DFT results

We ran r²SCAN on Zr$_{6}$Ni$_{20}$P$_{13}$ (#174) and found that its cell volume (39 atoms) is 482.0 Å³.
We ran PBE on zinc (Zn) (#225) and found that its cell volume is 60.97 Å³ and its number of atoms in the cell is 4.
When ZnZr$_{6}$Sn (#187) is calculated with PET-OMAD-S (machine-learned potential), the cell volume is 165.9 Å³ and the number of formula units Z is 1.
We ran PBEsol on SrCu$_{2}$SnSb$_{2}$ (#164) and found that its cell volume is 143.4 Å³, its number of formula units Z is 1 and its volume per atom is 23.90 Å³.
We ran PET-OMAD-S (machine-learned potential) on chalcopyrite CuBS$_{2}$ and found that its cell volume (16 atoms) is 220.1 Å³ and its volume per atom is 13.75 Å³.
When ordered CuIn$_{0.5}$Ga$_{0.5}$O$_{2}$ (#10) is calculated with PET-OMAD-S (machine-learned potential), the cell volume (8 atoms) is 97.99 Å³ and the volume per atom is 12.25 Å³.
When VZnCd$_{2}$ (#123) is calculated with PBEsol, the cell volume (Z = 1) is 65.97 Å³ and the volume per atom is 16.49 Å³.
We ran PET-MAD-S 1.6+D3(BJ) (machine-learned potential) on ScBiSb$_{2}$S$_{3}$Te$_{3}$ (#6) and found that its cell volume (Z = 1) is 285.4 Å³ and its volume per atom is 28.54 Å³.
We ran HSE06 on LuFeNO (#123) and found that its cell volume (4 atoms) is 48.41 Å³.
We ran r²SCAN on SrCaSnN (#63) and found that its cell volume (16 atoms) is 380.6 Å³.
When ordered Sn$_{1.5}$Ge$_{0.5}$SiN$_{4}$ (#6) is calculated with PBEsol, the cell volume (14 atoms) is 188.3 Å³.
We ran HSE06 on Pb$_{4}$CdSTe$_{4}$ (#166) and found that its cell volume (hexagonal axes, Z = 3) is 944.2 Å³.
We ran r²SCAN on PbCeV2O8 (I-4m2) and found that its cell volume (Z = 2) is 349.9 Å³ and its volume per atom is 14.58 Å³.
We ran LDA on Sr$_{2}$Li$_{2}$SiGe (#99) and found that its cell volume is 137.1 Å³ and its number of formula units Z is 1.
We ran LDA on SnSiGe2 (P3m1) and found that its cell volume is 95.55 Å³ and its number of atoms in the cell is 4.
When lead (Pb) (#225) is calculated with PBEsol, the cell volume is 120.3 Å³ and the number of atoms in the cell is 4.
We ran LDA on InGaAlSb$_{3}$ (#44) and found that its cell volume (Z = 2) is 358.6 Å³.
We ran r²SCAN on V$_{3}$Co$_{2}$Si (#227) and found that its cell volume (Z = 16) is 1169 Å³.
We ran r²SCAN on TiSn$_{2}$O$_{6}$ (#163) and found that its cell volume is 204.9 Å³ and its number of formula units Z is 2.
We ran PET-OMAD-S (machine-learned potential) on pyrite-type ruthenium disulfide (#205) and found that its cell volume is 173.6 Å³ and its number of formula units Z is 4.
We ran r²SCAN on zirconium dialuminide (ZrAl$_{2}$) (#65) and found that its cell volume (12 atoms) is 215.5 Å³.
We ran r²SCAN on YScO$_{2}$Te (#11) and found that its cell volume is 187.2 Å³ and its number of formula units Z is 2.
We ran PBE+U on CaSmCoO$_{4}$ (#36) and found that its cell volume (28 atoms) is 332.9 Å³.
We ran MACE-MPA-0 (machine-learned potential) on strontium metatantalate (SrTa$_{2}$O$_{6}$) (#12) and found that its cell volume (18 atoms) is 272.0 Å³.